DFT results

crystal & space group & system & measured & theory & remark & result \\
\hline
open-framework silicon (Si24) & - & evaluated at temperature T = 300 K & Si (diamond, Fd-3m): thermal conductivity 1.45 W/(cm K) (300 K), thermal conductivity 148 W/(m K) & DFT-r2SCAN & - & a-axis lattice thermal conductivity 96 W/m-K; phonon thermal conductivity along b 53 W/m-K; lattice thermal conductivity along [001] 62 W/m-K \\
ErCuW2O8 & P-1 & - & - & DFT-r2SCAN & - & average net Bader charge per Er atom 2.32 e; average net Bader charge per Cu atom 0.83 e; average net Bader charge per W atom 3.08 e; average net Bader charge per O atom -1.16 e \\
Ta₅Au₃ & P4/mmm & - & - & MACE-MPA-0 (machine-learned potential) & without LO-TO splitting & highest-frequency Γ mode without LO–TO splitting 129 cm⁻¹ \\
KPdPuS₃ & Cmcm & - & - & r2SCAN shifted to the HSE06 gap & - & theoretical offset of the absorption onset above the band gap 0.76 eV; direct absorption onset at α = 10 μm⁻¹ 1.55 eV; coefficient of direct absorption for 589 nm light 31 per μm; theoretical maximum power conversion efficiency of a 0.5 μm thick solar cell from direct absorption 11.2 % \\
TlPbGaS3 & Cmcm & - & - & r2SCAN+rVV10 & - & hole effective mass along [100] 0.45 m0; hole eff. mass (c direction) 0.51 m0; hole effective mass along the b axis 0.72 m0 \\
Ni4B3 on diamond(001) & - & - & - & r2SCAN with HSE06 band edges & this method failed its lab check & Schottky barrier Φn 4.29 eV; Schottky barrier Φp 1.01 eV \\
CoCuZnGa & P4mm & - & - & DFT-r2SCAN & - & R at λ = 450 nm 49 %; R at λ = 550 nm 45 %; R at λ = 633 nm 57 %; R at λ = 650 nm 58 % \\
Sr₂RuPt₃Ge₄ & P4̄m2 & - & - & DFT-r2SCAN & - & real dielectric function ε1(633 nm) -5.9; imaginary part of the dielectric constant at a wavelength of 633 nm 20 \\
YCuO₂(101̄0) deposited on As₂Te₃(100) & - & - & - & r2SCAN+rVV10 & - & W_sep 0.336 J m-2; shortest distance across the interface 2.80 Å; interface dipole -0.0501 eV \\
PbPtO₄ & C2/m & - & - & DFT-HSE06 & - & theoretical minimum direct band gap 2.53 eV; theoretical energy gap including spin-orbit interaction 2.13 eV; theoretical spin-orbit-corrected direct band-gap energy 2.50 eV \\
CuInGeS4 & I-4 & +3% biaxial strain in the (100) plane & - & DFT-HSE06 & - & theoretical lowest direct bandgap 2.171 eV \\
CaIr4Bi12 & Im-3 & - & - & r2SCAN+rVV10 & - & real dielectric function ε1(633 nm) 3.4; imaginary part of the dielectric constant at a wavelength of 633 nm 32 \\
Hf6GaSn & Pm-3 & - & - & DFT-r2SCAN & - & logarithmic volume derivative of the magnetic moment -1.53; bulk modulus B 115 GPa \\
HfIr2In & Fm-3m & - & - & DFT-PBEsol & - & average volume per atom 16.7 A^3/atom \\
Mg₂HgZnSe₃S & Cm & - & - & HSEsol & - & theoretical energy gap 2.20 eV \\
Ba₂Pd₃GaSn₄ & P4̄m2 & - & - & DFT-r2SCAN & - & absolute value of the nuclear quadrupole coupling constant of gallium 20.2 MHz; highest NQR transition frequency for Ga 10.1 MHz \\
Rb2InBiBr6 & Fm-3m & - & - & WC & - & average volume per atom 39.4 A^3/atom \\
BaSmCuS₃ & Cmcm & - & - & DFT-r2SCAN & without LO-TO splitting & highest-frequency Γ mode without LO–TO splitting 320 cm⁻¹ \\
Sr₆YAl(BO₃)₆ & R3̄ & point defect Li_Sr & - & r2SCAN with HSE06 band edges & further charges may be stable & charge-state transition level (0/-) referenced to the VBM 1.69 eV; charge-state transition level (0/-) under the CBM 5.13 eV \\
CH/BiOI van der Waals heterostructure & - & - & - & r2SCAN+rVV10 & unreliable, as it has next to no gap & interface binding energy 12.0 meV/Å²; interfacial distance 2.96 Å; interface dipole -0.333 eV \\
PbCm₂Br₂ & P3̄m1 & - & - & r2SCAN+rVV10 & - & hull distance 53 meV atom⁻¹; atomization energy per atom 4.18 eV per atom; volumetric mass density 8.68 g/cc; total magnetic moment 0.00 μB per formula unit; formation energy per atom including spin-orbit coupling -1.303 eV per atom \\
Pd5Se4 & P21/c & (10-2) surface & - & DFT-r2SCAN & - & E_surf 0.55 J m-2 \\
L12 zirconium trialuminide & - & at 12 gigapascals & - & DFT (LDA) & without LO-TO splitting & highest-frequency Γ mode without LO–TO splitting 385 cm⁻¹ \\
Pd₂AuZn₄ & I4/mmm & - & - & DFT-r2SCAN & - & average volume per atom 15.8 A^3/atom \\
NdNi₂As₂ & I4/mmm & (1 0 1) surface, As-terminated, with Ni beneath & - & DFT-r2SCAN & - & E_surf 1.10 J m-2 \\
gold & I4/mmm & - & Au (Fm-3m): plasma energy 8.6 eV (Drude fit to optical data) & N12 & - & DOS near EF (about ±0.4 eV) 0.277 states/eV per atom; Drude plasma energy ħω_p averaged over directions 9.092 eV; directionally averaged resistivity–mean free path product 8.431 10⁻¹⁶ Ω m² \\
PtSn₃S₇Se & R3m & - & - & DFT-PBEsol & - & average volume per atom 23.0 A^3/atom \\
Zr₄PdNi & I422 & - & - & mBEEF & - & heat of formation -0.45 eV per atom \\
Ti8Mo2Ir & C2/m & neutral Mo vacancy, Mo-rich & - & DFT-r2SCAN & ends as Ti on Mo's site beside a vacancy of Ti & E_f 1.59 eV \\
PdAu₄ & C2/m & - & - & DFT-r2SCAN & - & unscreened free-electron (Drude) plasma energy 7.43 eV; lowest of the three principal unscreened plasma energies 6.91 eV; plasmonic FOM (−Re ε/Im ε) at 633 nm 0.57; solar absorptance at zero transmittance 30 %; daylight transmittance of a 10 nm film 32 %; energy width ΔE of the hyperbolic window 0.00 eV \\
LiCrAmF6 & P21/c & - & - & r2SCAN+U & - & hull distance 53 meV atom⁻¹; volumetric mass density 5.87 g/cc; formation energy per atom including spin-orbit coupling -3.356 eV per atom \\
TiMn₂ & Fd3̄m & - & - & r2SCAN+rVV10 & doubtful & DOS near EF (about ±0.4 eV) 0.745 states/eV per atom; spin polarization near the Fermi level 51.64 %; largest local magnetic moment (spin contribution) 1.729 μ_B \\